Calculated properties

Q: What does r2SCAN+rVV10 shifted to the HSE06 gap give for BaBr<sub>4</sub> (P-1)?
A: The onset of direct absorption at 10 per μm is 3.30 eV, the direct absorption at 589 nm is 0.00 per μm and the efficiency of an ideal solar cell 0.5 μm thick by direct absorption is 3.0 %.

Task: estimate the r2SCAN+U+rVV10 shifted to the HSE06 gap result for VCdRb<sub>2</sub>Cl<sub>6</sub> (Fm-3m).
Answer: onset of direct absorption at 10 per μm 5.76 eV, direct absorption at 589 nm 0.00 per μm and efficiency of an ideal solar cell 0.5 μm thick by direct absorption 0.1 %

Task: estimate the r2SCAN shifted to the HSE06 gap result for W<sub>2</sub>HfO<sub>8</sub> (P2<sub>1</sub>3).
Answer: onset of direct absorption at 10 per μm 5.55 eV, direct absorption at 589 nm 0.00 per μm and efficiency of an ideal solar cell 0.5 μm thick by direct absorption 0.0 %

Q: What does r2SCAN+rVV10 shifted to the HSE06 gap give for NbTl<sub>3</sub>S<sub>4</sub> (I-43m)?
A: The onset of direct absorption at 10 per μm is 3.37 eV, the direct absorption at 589 nm is 0.00 per μm and the efficiency of an ideal solar cell 0.5 μm thick by direct absorption is 3.2 %.

Q: What does r2SCAN shifted to the HSE06 gap + SOC give for BiYF<sub>6</sub> (Fm-3m)?
A: The onset of direct absorption at 10 per μm is 5.79 eV, the direct absorption at 589 nm is 0.00 per μm and the efficiency of an ideal solar cell 0.5 μm thick by direct absorption is 0.0 %.

Task: estimate the r2SCAN shifted to the HSE06 gap result for rock-salt LiCl (Fm-3m).
Answer: onset of direct absorption at 10 per μm 8.30 eV, direct absorption at 589 nm 0.00 per μm and efficiency of an ideal solar cell 0.5 μm thick by direct absorption 0.0 %

Q: What does r2SCAN shifted to the HSE06 gap give for cubic CaZrF6 (Fm-3m)?
A: The onset of direct absorption at 10 per μm is 9.72 eV, the direct absorption at 589 nm is 0.00 per μm and the efficiency of an ideal solar cell 0.5 μm thick by direct absorption is 0.0 %.

Task: estimate the r2SCAN shifted to the HSE06 gap result for Ce2Ac2O7 (Fd-3m).
Answer: onset of direct absorption at 10 per μm 4.41 eV, direct absorption at 589 nm 0.00 per μm and efficiency of an ideal solar cell 0.5 μm thick by direct absorption 0.0 %

Q: What does r2SCAN shifted to the HSE06 gap give for TcOF<sub>3</sub> (P2<sub>1</sub>2<sub>1</sub>2<sub>1</sub>)?
A: The onset of direct absorption at 10 per μm is 1.65 eV and the efficiency of an ideal solar cell 0.5 μm thick by direct absorption is 30.7 %.

Task: estimate the r2SCAN+rVV10 shifted to the HSE06 gap result for RuOBrCl (Imm2).
Answer: onset of direct absorption at 10 per μm 2.02 eV and efficiency of an ideal solar cell 0.5 μm thick by direct absorption 23.2 %

Task: estimate the r2SCAN shifted to the HSE06 gap result for Tl3ScF6 (Fm-3m).
Answer: onset of direct absorption at 10 per μm 4.42 eV, direct absorption at 589 nm 0.00 per μm and efficiency of an ideal solar cell 0.5 μm thick by direct absorption 0.0 %

Q: What does r2SCAN shifted to the HSE06 gap give for GaKCs<sub>2</sub>H<sub>6</sub> (Fm-3m)?
A: The onset of direct absorption at 10 per μm is 4.68 eV, the direct absorption at 589 nm is 0.00 per μm and the efficiency of an ideal solar cell 0.5 μm thick by direct absorption is 0.3 %.

Q: What does r2SCAN shifted to the HSE06 gap give for AuPtRb<sub>2</sub>O<sub>4</sub> (Amm2)?
A: The onset of direct absorption at 10 per μm is 1.75 eV and the efficiency of an ideal solar cell 0.5 μm thick by direct absorption is 16.7 %.

Q: What does r2SCAN shifted to the HSE06 gap give for K2NaIrF6 (Fm-3m)?
A: The onset of direct absorption at 10 per μm is 8.98 eV, the direct absorption at 589 nm is 0.00 per μm and the efficiency of an ideal solar cell 0.5 μm thick by direct absorption is 0.0 %.

Task: estimate the r2SCAN+rVV10 shifted to the HSE06 gap result for BiLiCs<sub>2</sub>Br<sub>6</sub> (Fm-3m).
Answer: onset of direct absorption at 10 per μm 4.16 eV, direct absorption at 589 nm 0.00 per μm and efficiency of an ideal solar cell 0.5 μm thick by direct absorption 0.0 %

Task: estimate the r2SCAN+U shifted to the HSE06 gap result for TiCrLaRaO<sub>6</sub> (F-43m).
Answer: onset of direct absorption at 10 per μm 4.14 eV, direct absorption at 589 nm 0.00 per μm and efficiency of an ideal solar cell 0.5 μm thick by direct absorption 0.1 %

Q: What does r2SCAN shifted to the HSE06 gap give for FeMg<sub>2</sub>H<sub>6</sub> (Fm-3m)?
A: The onset of direct absorption at 10 per μm is 5.47 eV, the direct absorption at 589 nm is 0.00 per μm and the efficiency of an ideal solar cell 0.5 μm thick by direct absorption is 0.0 %.

Q: What does r2SCAN+rVV10 shifted to the HSE06 gap give for Fr2LiGdAt6 (Fm-3m)?
A: The onset of direct absorption at 10 per μm is 4.42 eV, the direct absorption at 589 nm is 0.00 per μm and the efficiency of an ideal solar cell 0.5 μm thick by direct absorption is 1.4 %.